Simulation summary

tetragonal cadmium tin diarsenide (space group P-4m2) / PET-OMAD-S (machine-learned potential) / unit cell volume (Z = 1): 112.0 Å³